3R-NbS2, 2D slab, thickness 1 layer by optB88-vdW => cleaving energy 0.46 J/m2
NaIn2Cl3 (Cmmm, #65) by r2SCAN+rVV10 => E_form -1.35 eV per atom
BiUTaO6 (P-1) by DFT-r2SCAN => E_form -2.79 eV per atom
cubic CaHfF6 by DFT-r2SCAN => magnetization M 0.00 μB per atom
K2Ba2OTe2 (I4/mmm) by DFT-r2SCAN => ρ_calc 4.34 g/cm3, formation energy with respect to competing phases 85 meV atom⁻¹, cohesive energy 3.74 eV per atom
ZnTe containing 10^18.85 P atoms/cm³, grown at 1000 °C and anion richness 0.7 (0 = anion-poor, 1 = anion-rich) by r2SCAN => log₁₀ of the free-hole density n_h in cm⁻³ 19.12, acceptor binding energy 0.0447 eV, log₁₀(compensating charge density/cm⁻³) 12.08, supersaturation Δμ -0.486 eV
MnGaF5 (C2/c, #15) by r2SCAN+U => magnetization M 0.00 μB per atom
TaWMoP3 (P-6) by PBE+rVV10L => DOS near E_F (about ±0.2 eV) 0.332 states/eV per atom